Computed values

BiPdSbO6 (P-31c), hole transport / HSE06 with spin–orbit coupling / largest ratio of power factor to scattering time at 300 K with a thermopower of at least 100 μV/K in magnitude: 16 ×10¹⁰ W/(m K² s)
Ba4BiAsO (I4mm), hole transport / r2SCAN with spin–orbit coupling (remark: The undoped crystal's own electrons and holes change the coefficient by 10 μV/K or more up to 10¹⁸ per cm³ at 600 K and up to 10¹⁹ at 900 K, and the second set's often at heavier doping and lower temperature too. Those values hang on the gap, and on giving electrons and holes the same relaxation time. r2SCAN usually makes a gap too narrow. HSE06 gives these bands a gap of 0.70 eV) / largest ratio of power factor to scattering time at 300 K: 3.0 ×10¹⁰ W/(m K² s) / largest ratio of power factor to scattering time at 600 K: 7.3 ×10¹⁰ W/(m K² s) / largest ratio of power factor to scattering time at 900 K: 11 ×10¹⁰ W/(m K² s)
SrTa2O6 (P-31m), holes / HSE06 with spin–orbit coupling / largest ratio of power factor to scattering time at 300 K: 23 ×10¹⁰ W/(m K² s) / largest ratio of power factor to scattering time at 600 K: 33 ×10¹⁰ W/(m K² s) / largest ratio of power factor to scattering time at 900 K: 35 ×10¹⁰ W/(m K² s)
MgZn2Te3 (Cc), hole transport / r2SCAN with spin–orbit coupling / largest ratio of power factor to scattering time at 300 K: 6.4 ×10¹⁰ W/(m K² s) / largest ratio of power factor to scattering time at 600 K: 18 ×10¹⁰ W/(m K² s) / largest ratio of power factor to scattering time at 900 K: 32 ×10¹⁰ W/(m K² s)
monoclinic barium bismuth oxide (C2/m), mobile electrons / r2SCAN with spin–orbit coupling (remark: The undoped crystal's own electrons and holes change the coefficient by 10 μV/K or more up to 10¹⁸ per cm³ at 300 K, up to 10¹⁹ at 600 K and up to 10²⁰ at 900 K, and the second set's often at heavier doping and lower temperature too. Those values hang on the gap, and on giving electrons and holes the same relaxation time. r2SCAN usually makes a gap too narrow. HSE06 gives these bands a gap of 0.59 eV) / largest ratio of power factor to scattering time at 300 K with a thermopower of at least 100 μV/K in magnitude: 4.6 ×10¹⁰ W/(m K² s) / largest ratio of power factor to scattering time at 600 K with a thermopower of at least 100 μV/K in magnitude: 21 ×10¹⁰ W/(m K² s)
double perovskite tricalcium tungstate, mobile electrons / HSE06 with spin–orbit coupling / largest ratio of power factor to scattering time at 300 K: 9.1 ×10¹⁰ W/(m K² s) / largest ratio of power factor to scattering time at 600 K: 22 ×10¹⁰ W/(m K² s) / largest ratio of power factor to scattering time at 900 K: 28 ×10¹⁰ W/(m K² s)
ThSiSe (I4/mmm), mobile electrons / r2SCAN with spin–orbit coupling (remark: The undoped crystal's own electrons and holes change the coefficient by 10 μV/K or more up to 10²⁰ per cm³ at 300 K, up to 10²¹ at 600 K and up to 10²¹ at 900 K, and the second set's often at heavier doping and lower temperature too. Those values, of which some even have their sign reversed, hang on the overlap, and on giving electrons and holes the same relaxation time. r2SCAN can close a real gap. HSE06 gives these bands no gap) / largest ratio of power factor to scattering time at 300 K: 66 ×10¹⁰ W/(m K² s)
BIT (Bi4Ti3O12) (Cc), mobile electrons / r2SCAN with spin–orbit coupling / largest ratio of power factor to scattering time at 300 K with a thermopower of at least 100 μV/K in magnitude: 3.2 ×10¹⁰ W/(m K² s) / largest ratio of power factor to scattering time at 600 K with a thermopower of at least 100 μV/K in magnitude: 8.7 ×10¹⁰ W/(m K² s)
Sr2ScGaS5 (Cmc2_1), mobile electrons / HSE06 with spin–orbit coupling / largest ratio of power factor to scattering time at 300 K: 6.0 ×10¹⁰ W/(m K² s) / largest ratio of power factor to scattering time at 600 K: 18 ×10¹⁰ W/(m K² s) / largest ratio of power factor to scattering time at 900 K: 28 ×10¹⁰ W/(m K² s)
Mg3Hf2ZrN6 (C2/m), hole transport / HSE06 with spin–orbit coupling / largest ratio of power factor to scattering time at 300 K: 16 ×10¹⁰ W/(m K² s) / largest ratio of power factor to scattering time at 600 K: 46 ×10¹⁰ W/(m K² s) / largest ratio of power factor to scattering time at 900 K: 78 ×10¹⁰ W/(m K² s)
BiZnO3 (R3), hole transport / r2SCAN with spin–orbit coupling (remark: The undoped crystal's own electrons and holes change the coefficient by 10 μV/K or more up to 10¹⁸ per cm³ at 600 K and up to 10¹⁹ at 900 K, and the second set's often at heavier doping and lower temperature too. Those values, of which some even have their sign reversed, hang on the gap, and on giving electrons and holes the same relaxation time. r2SCAN usually makes a gap too narrow. HSE06 gives these bands a gap of 1.46 eV) / largest ratio of power factor to scattering time at 300 K: 18 ×10¹⁰ W/(m K² s) / largest ratio of power factor to scattering time at 600 K: 29 ×10¹⁰ W/(m K² s) / largest ratio of power factor to scattering time at 900 K: 32 ×10¹⁰ W/(m K² s)
SrSn3Se4 (Pm), mobile electrons / r2SCAN with spin–orbit coupling (remark: The undoped crystal's own electrons and holes change the coefficient by 10 μV/K or more up to 10¹⁸ per cm³ at 900 K, and the second set's often at heavier doping and lower temperature too. Those values hang on the gap, and on giving electrons and holes the same relaxation time. r2SCAN usually makes a gap too narrow. HSE06 gives these bands a gap of 0.83 eV) / largest ratio of power factor to scattering time at 300 K: 9.5 ×10¹⁰ W/(m K² s) / largest ratio of power factor to scattering time at 600 K: 23 ×10¹⁰ W/(m K² s) / largest ratio of power factor to scattering time at 900 K: 43 ×10¹⁰ W/(m K² s)